Calculated properties

PBEsol run on Y5Ag in P4/mmm (remark: without LO-TO splitting) finished: highest optical phonon frequency at Γ = 134 cm-1
r²SCAN run on Bi₅GaPd₄ in C2/m finished: mean energy of the filled bismuth 6s states measured from the Fermi level = -10.92 eV, n(Bi 6p) per atom summed over filled states = 3.1, mean energy of the filled bismuth 6p states measured from the Fermi level = -3.00 eV
r²SCAN run on Rh₆Hf₅Sc in Cmmm finished: n(Sc 3d) per atom summed over filled states = 1.7, mean energy of the filled scandium 3d states measured from the Fermi level = -2.88 eV, n(Hf 5d) per atom summed over filled states = 2.8, mean energy of the filled hafnium 5d states measured from the Fermi level = -3.33 eV, n(Rh 4d) per atom summed over filled states = 8.3, mean energy of the filled rhodium 4d states measured from the Fermi level = -3.40 eV
r²SCAN run on Pd₆MnSb₂ in C2/m finished: C46 = 3.7 GPa
r²SCAN run on barium orthosilicate (Ba₂SiO₄) in P2₁/m finished: formation energy = -3.2 eV atom⁻¹; vs experiment: Ba2SiO4 (orthorhombic, Pnma): formation enthalpy -2272.3 kJ/mol, or -3.3644 eV/atom (298 K)
r²SCAN run on amorphous Hf67Lu18Ta9La6 oxide (remark: a learned potential made the glass) finished: static relative permittivity = 19.187
r2SCAN-L run on CaSrO₂ in P4/mmm finished: volume = 16 Å^3/atom
r2SCAN+U run on FeSO4 in Pnma, (100) surface, ending in O over S and 3 O, from the bulk band edges finished: surface electron affinity = 4.9 eV
r2SCAN+U run on TiCrYO₆ in Cc finished: depth of the opposite-spin VBM below the overall VBM = 0.71 eV, E_CBM(opposite spin) − E_CBM = 1.05 eV
r²SCAN run on V2Mn3Al in P4/mmm (remark: metallic, and in good metals electrons carry most of the heat) finished: B/G ratio = 1.09, vl = 5.70 km/s, shear wave velocity = 3.66 km/s, average sound velocity = 4.02 km/s, TD = 499 K, theoretical minimum κL = 1.3 W/(m K)
r2SCAN+U run on RuCuSr₂O₆ in I4/m finished: maximum ρλ over the transport axes = 38.7 ×10⁻¹⁶ Ω m², charge-current spin polarization Pj = 100 %
r²SCAN run on Au₄Sr₃Ba in Im-3m finished: Ba 5d projected DOS at the Fermi level (states/eV per Ba atom) = 0.94, Sr 4d projected DOS at the Fermi level (states/eV per Sr atom) = 0.85, Au 5d projected DOS at the Fermi level (states/eV per Au atom) = 0.050